DFT results

Crystal  Space group  Theory  Result
Co5Ni3Pt2  #38  PET-OMat-S (machine-learned potential)  cell volume 239.1 Å³; number of atoms in the cell 20; volume per atom 11.95 Å³
LaPd2Ge  #62  r2SCAN  cell volume 318.1 Å³; number of atoms in the cell 16